First-principles data

According to PBEsol, Sr2CaSn3O9 [Pm] has a unit cell volume of 777.4 Å³ and a number of atoms in the cell of 60. According to WC, ZnRuGa [Cmcm] has a unit cell volume (Z = 4) of 165.4 Å³.